DFT results

| Formula | Space group | Method | Result |
|---|---|---|---|
| Cu5Co | No. 10 | PBEsol+DMFT | electronic heat capacity coefficient γ 32.196 mJ/(mol K²) |
| MnIO2 | No. 166 | r2SCAN+U | energy above hull 319 meV/atom; states at Fermi level 0.27 per eV per atom; unenhanced Sommerfeld coefficient 2.52 mJ/(mol K²); density 5.79 g/cm³; formation energy with spin-orbit coupling -1.060 eV/atom |